* La5Nb2O12 [C2/m]: DFT (r2SCAN) bulk modulus divided by modulus of rigidity 2.53, longitudinal elastic wave velocity (v_l) 6.00 km/s, transverse sound velocity 3.05 km/s, average speed of sound 3.42 km/s, Debye temperature θ_D 407 K, minimal lattice thermal conductivity (k_min) 1.1 W/m·K
* SmMn4Al8 [I4/mmm]: DFT (r2SCAN) (remark: metallic, and in good metals electrons carry most of the heat) bulk modulus divided by modulus of rigidity 1.18, longitudinal elastic wave velocity (v_l) 6.50 km/s, transverse sound velocity 4.10 km/s, average speed of sound 4.51 km/s, Debye temperature θ_D 537 K, minimal lattice thermal conductivity (k_min) 1.3 W/m·K
* Sr4V3O10 [Immm]: r2SCAN+U (remark: metallic, and in good metals electrons carry most of the heat) bulk modulus divided by modulus of rigidity 1.69, longitudinal elastic wave velocity (v_l) 7.29 km/s, transverse sound velocity 4.19 km/s, average speed of sound 4.65 km/s, Debye temperature θ_D 602 K, minimal lattice thermal conductivity (k_min) 1.6 W/m·K
* Ti3Nb2MoB4 [Amm2]: DFT (r2SCAN) (remark: metallic, and in good metals electrons carry most of the heat) bulk modulus divided by modulus of rigidity 1.35, longitudinal elastic wave velocity (v_l) 8.29 km/s, transverse sound velocity 5.06 km/s, average speed of sound 5.58 km/s, Debye temperature θ_D 729 K, minimal lattice thermal conductivity (k_min) 2.0 W/m·K
* NiIrSbO6 [P42nm]: r2SCAN+U bulk modulus divided by modulus of rigidity 2.08, longitudinal elastic wave velocity (v_l) 6.66 km/s, transverse sound velocity 3.60 km/s, average speed of sound 4.02 km/s, Debye temperature θ_D 541 K, minimal lattice thermal conductivity (k_min) 1.6 W/m·K
* KCaAsO4 [Cmcm]: DFT (r2SCAN) bulk modulus divided by modulus of rigidity 1.85, longitudinal elastic wave velocity (v_l) 6.01 km/s, transverse sound velocity 3.37 km/s, average speed of sound 3.75 km/s, Debye temperature θ_D 453 K, minimal lattice thermal conductivity (k_min) 1.2 W/m·K
* Zn3Al [C2/m]: DFT (r2SCAN) (remark: metallic, and in good metals electrons carry most of the heat) bulk modulus divided by modulus of rigidity 4.18, longitudinal elastic wave velocity (v_l) 4.25 km/s, transverse sound velocity 1.81 km/s, average speed of sound 2.05 km/s, Debye temperature θ_D 248 K, minimal lattice thermal conductivity (k_min) 0.72 W/m·K
* PrPS [Pnma]: DFT (r2SCAN) bulk modulus divided by modulus of rigidity 1.64, longitudinal elastic wave velocity (v_l) 5.32 km/s, transverse sound velocity 3.08 km/s, average speed of sound 3.42 km/s, Debye temperature θ_D 360 K, minimal lattice thermal conductivity (k_min) 0.80 W/m·K